Computed values

Li2Cu2NpS4 [No. 12] / r²SCAN / largest on-site spin moment (sphere-integrated): 2.96 μB
Ta7Fe6B8 [P6/m] / r²SCAN / largest on-site spin moment (sphere-integrated): 1.64 μB